At the r2SCAN+rVV10 level, C16H22ORu in P-1 shows a cell volume of 643.2 Å³ and a number of atoms in the cell of 80.
According to PBEsol, MgSr₃N in Pm3̄m, cubic has a cell volume (Z = 1) of 148.3 Å³ and a volume per atom of 29.66 Å³.
According to PET-OMat-S (machine-learned potential), Al₃CoRh₄ in P3m1, trigonal has a cell volume of 110.1 Å³ and a number of atoms in the cell of 8.
At the revTPSS level, MnP-type ZrTe in Pnma shows a cell volume of 192.6 Å³ and a number of atoms in the cell of 8.
At the LDA level, W₃V₂Ta₂ in R3̄m, rhombohedral shows a cell volume (hexagonal axes) of 316.7 Å³ and a number of atoms in the cell of 21.
At the MACE-MPA-0 (machine-learned potential) level, CdZn₃ in Imm2, orthorhombic shows a cell volume of 138.1 Å³ and a number of formula units Z of 2.
At the PBEsol level, InAgCs₂Br₂Cl₄ in I4/mmm, tetragonal shows a cell volume of 590.0 Å³ and a number of atoms in the cell of 20.
At the r2SCAN level, Pt4Co3NiGa4 in P-1 shows a cell volume of 162.5 Å³, a number of atoms in the cell of 12 and a volume per atom of 13.54 Å³.
According to r2SCAN+D4, Li₂CN₂ (lithium carbodiimide) in I4/mmm, tetragonal has a cell volume of 115.1 Å³ and a number of formula units Z of 2.
According to r2SCAN, Zn₂La₃Si₃ in Cmcm, orthorhombic has a cell volume of 748.2 Å³ and a number of atoms in the cell of 32.
According to LDA, bcc indium has a cell volume (2 atoms) of 50.48 Å³.
At the PBEsol level, ScBa₂SbO₆ in P4/mmm, tetragonal shows a cell volume (10 atoms) of 138.2 Å³ and a volume per atom of 13.82 Å³.
According to r2SCAN, AlZr₂ in Amm2, orthorhombic has a cell volume (12 atoms) of 253.4 Å³ and a volume per atom of 21.11 Å³.
According to PBEsol, TaHfMoC3 in P3m1 has a cell volume of 66.22 Å³ and a number of formula units Z of 1.
According to mBEEF, Ni₃Ru₃MoTi in P4mm, tetragonal has a cell volume of 101.4 Å³, a number of formula units Z of 1 and a volume per atom of 12.67 Å³.
According to r2SCAN, GaInK₂Te₄ in C2, monoclinic has a cell volume of 1850 Å³ and a number of formula units Z of 6.
According to LDA, RuIrW₂ in P4/mmm, tetragonal has a cell volume of 57.68 Å³ and a number of formula units Z of 1.
At the r2SCAN level, Ti2BiAlO6 in P4/mmm shows a cell volume of 119.1 Å³, a number of atoms in the cell of 10 and a volume per atom of 11.91 Å³.
At the MACE-MPA-0 (machine-learned potential) level, BaSr₄O₅ in I4/mmm, tetragonal shows a cell volume of 369.7 Å³, a number of formula units Z of 2 and a volume per atom of 18.49 Å³.
At the PBEsol level, ScCuSrN in P4/nmm, tetragonal shows a cell volume of 152.6 Å³ and a number of atoms in the cell of 8.
According to AM05, MgBeZn4Se2Te4 in Cm has a cell volume (Z = 2) of 620.6 Å³.
According to r2SCAN+SOC, HfAuCu4 in F-43m has a cell volume of 325.9 Å³ and a number of atoms in the cell of 24.
According to PET-OMat-S (machine-learned potential), YPd5Al4 in P4/mmm has a cell volume (10 atoms) of 158.4 Å³.
At the PBEsol level, In7GaNSb7 in Cm shows a cell volume of 979.6 Å³, a number of atoms in the cell of 32 and a volume per atom of 30.61 Å³.
According to HSE06, W₃HfMnO₁₂ in R3̄, rhombohedral has a cell volume (hexagonal axes) of 2008 Å³, a number of formula units Z of 6 and a volume per atom of 19.69 Å³.
According to r2SCAN, SnLa₂Te in C2/c, monoclinic has a cell volume of 1135 Å³ and a number of atoms in the cell of 32.
At the PBE level, La3Sn in Pm-3m shows a cell volume of 128.5 Å³, a number of formula units Z of 1 and a volume per atom of 32.13 Å³.
According to PET-OMat-S (machine-learned potential), Mo₅Ti in Cmmm, orthorhombic has a cell volume (Z = 2) of 189.0 Å³ and a volume per atom of 15.75 Å³.
At the rVV10 level, WVS₄ in C2/m, monoclinic shows a cell volume of 432.6 Å³, a number of atoms in the cell of 24 and a volume per atom of 18.02 Å³.
At the r2SCAN level, SnMn₂Ge in P1, triclinic shows a cell volume of 1349 Å³ and a number of formula units Z of 19.
At the SevenNet-0 (machine-learned potential) level, ScTaO4 in Cmc21 shows a cell volume (Z = 4) of 313.2 Å³.
According to r2SCAN+D3(BJ)-ATM, MgZnTe2 in Pmc21 has a cell volume of 245.9 Å³, a number of atoms in the cell of 8 and a volume per atom of 30.73 Å³.